Calculated properties

TaPd [P4/nmm], dilute P solute
functional: r2SCAN meta-GGA
remark: it replaces Pd; with a chemical potential of -0.69 eV for the replaced atom
heat of solution from its element: -0.53 eV

CeRhAl [Pnma], dilute Mn solute
functional: r2SCAN meta-GGA
remark: it replaces Al; with a chemical potential of -1.05 eV for the replaced atom
heat of solution from its element: 0.02 eV

B1 niobium carbide, dilute point defect O$_\text{C}$
functional: r2SCAN meta-GGA
remark: with a chemical potential of 0.0 eV for the replaced atom
heat of solution from its element: -3.20 eV

FeNi$_{8}$ [I4/mmm], dilute Al solute
functional: r2SCAN meta-GGA
remark: it replaces Fe; with a chemical potential of -0.54 eV for the replaced atom
heat of solution from its element: -1.44 eV

Ti$_{6}$O [P$\bar{3}$1c], dilute Si solute
functional: r2SCAN meta-GGA
remark: it replaces Ti; with a chemical potential of -0.03 eV for the replaced atom
heat of solution from its element: -0.31 eV

MnP-type palladium monogermanide, dilute P solute
functional: r2SCAN meta-GGA
remark: it replaces Ge; with a chemical potential of -0.11 eV for the replaced atom
heat of solution from its element: 0.17 eV